DFT results

| crystal | symmetry | theory | remark | result |
|---|---|---|---|---|
| HFeS₂ | Cmcm | GGA-PBEsol | doubtful | unit cell volume 212.3 Å³; number of atoms in the cell 16 |
| SrIrCuZn | R3m | PET-OMAD-S (machine-learned potential) | - | cell volume (hexagonal axes, Z = 3) 248.0 Å³ |
| Hg₃ZnSe₂Te₂ | Amm2 | HISS | - | unit cell volume (16 atoms) 479.5 Å³; volume per atom 29.97 Å³ |
| Hg₂SbBr | R3m | DFT-LDA | - | cell volume (hexagonal axes, Z = 3) 403.9 Å³ |
| SrRuNO2 | P4/mmm | PET-OMat-S (machine-learned potential) | - | unit cell volume 62.13 Å³; number of formula units Z 1 |
| Pb₂ZrSnO₆ | I4mm | GGA-PBE | - | cell volume V (20 atoms) 291.0 Å³; volume per atom 14.55 Å³ |
| SnRuAs₂ | R3m | MACE-MPA-0 (machine-learned potential) | - | unit-cell volume (hexagonal axes, Z = 3) 283.7 Å³ |
| Mg₂Co₂Pb | P4/mbm | SevenNet-l3i5 (machine-learned potential) | doubtful: it relaxed to a cell whose proportions differ from the given one's by over 8% | cell volume V (10 atoms) 170.0 Å³; volume per atom 17.00 Å³ |
| Nb₂RuC | P6₃/mmc | MACE-MPA-0 (machine-learned potential) | - | volume of the unit cell (Z = 2) 112.9 Å³ |
| As₂AlN₃ | R3 | PET-OMat-S (machine-learned potential) | - | unit-cell volume (hexagonal axes) 490.0 Å³; number of formula units Z 6 |
| La₄IrIn₃ | Pmm2 | r²SCAN | - | cell volume (Z = 1) 244.8 Å³; volume per atom 30.60 Å³ |
| NpP | Pm3̄m | MACE-MPA-0 (machine-learned potential) | - | cell volume V 38.64 Å³; number of atoms in the cell 2; volume per atom 19.32 Å³ |
| tetragonal SiS₂ | - | GGA-PBEsol | - | cell volume V (Z = 4) 259.8 Å³ |
| Ir₆NiRu | Cmmm | r²SCAN | - | unit-cell volume 220.8 Å³; number of formula units Z 2; volume per atom 13.80 Å³ |
| GeSi₇ | I4̄2m | GFN1-xTB (tight binding) | - | unit-cell volume (16 atoms) 356.6 Å³ |
| BaZn3 | P4/mmm | r²SCAN | - | conventional cell volume (Z = 1) 90.10 Å³ |
| MgPSe | Pmn2₁ | GGA-PBEsol | - | cell volume (Z = 2) 123.2 Å³; volume per atom 20.54 Å³ |
| SiO2 | I41/amd | SevenNet-0 (machine-learned potential) | - | cell volume V (12 atoms) 105.0 Å³ |
| YBiSe₃ | R3m | GGA-PBE | - | volume of the unit cell (hexagonal axes, 15 atoms) 462.3 Å³ |
| ScPt₃Al₂ | P6₃/mmc | GGA-PBEsol | - | conventional cell volume (12 atoms) 188.6 Å³; volume per atom 15.72 Å³ |
| TiV₂AlC₂ | P6₃/mmc | MACE-MPA-0 (machine-learned potential) | - | volume of the conventional unit cell (Z = 2) 136.0 Å³; volume per atom 11.33 Å³ |
| cubic RbPbBr₃ | Pm3̄m | GGA-PBEsol | - | cell volume 200.3 Å³; number of atoms in the cell 5 |
| NaTaO₃ | R3c | MACE-MPA-0 (machine-learned potential) | - | volume of the conventional unit cell (hexagonal axes) 367.6 Å³; number of atoms in the cell 30 |
| BiSF | P6₃mc | DFT-LDA | - | unit cell volume 124.4 Å³; number of atoms in the cell 6; volume per atom 20.73 Å³ |
| TiCl₄ | P2₁/c | SCAN | - | unit cell volume (20 atoms) 620.0 Å³ |
| GeSiC₂ | P6̄m2 | DFT-LDA | - | unit-cell volume 57.63 Å³; number of atoms in the cell 4 |
| Ag₄SiGeSe₆ | Cm | GGA-PBEsol | - | unit-cell volume 588.8 Å³; number of formula units Z 2 |
| NbMoSe₄ | P6̄m2 | rev-vdW-DF2 | - | cell volume 127.2 Å³; number of atoms in the cell 6 |
| BaNi₃V₂O₈(OH)₂ | R3̄m | r2SCAN+U | - | unit cell volume (hexagonal axes, 54 atoms) 625.9 Å³ |
| In2Ga5P5Sb2 | R3m | PET-OMAD-S (machine-learned potential) | - | unit cell volume (hexagonal axes, 42 atoms) 1003 Å³ |
| TaWMo₂ | P4/mmm | r²SCAN | - | cell volume V (Z = 1) 64.80 Å³ |
| Cd₂Sn₂As₂BiSb | C2 | SevenNet-l3i5+D3(BJ) (machine-learned potential) | - | volume of the unit cell (Z = 2) 504.6 Å³ |